Computed values

r2SCAN predicts that Am(OH)2Cl (space group P21/m) has a magnitude of the Am spin magnetic moment with spin-orbit coupling of 5.32 μB.

r2SCAN predicts that Rb2Am3O6 (space group C2/m) has a magnitude of the Am spin magnetic moment with spin-orbit coupling of 4.98 μB and a net spin moment with SOC of 16.50 μB per formula unit.

r2SCAN+U gives PbCuP2O7 (space group P21/c) a magnitude of the Cu spin magnetic moment with spin-orbit coupling of 0.75 μB.

r2SCAN+U gives Zn2FeWO6 (space group P21/c) a magnitude of the Fe spin magnetic moment with spin-orbit coupling of 3.39 μB.

r2SCAN gives CaCoIrAs2 (space group I-4m2) a magnitude of the Co spin magnetic moment with spin-orbit coupling of 1.39 μB.

r2SCAN gives CePt3Si (space group P4mm) a magnitude of the Ce spin magnetic moment with spin-orbit coupling of 0.84 μB.

r2SCAN gives MnAgAu4Al2 (space group R-3m) a magnitude of the Mn spin magnetic moment with spin-orbit coupling of 4.02 μB.

r2SCAN+U predicts that Rb2LiPuBr5 (space group Cmc21) has a magnitude of the Pu spin magnetic moment with spin-orbit coupling of 5.38 μB and a net spin moment with SOC of 5.86 μB per formula unit.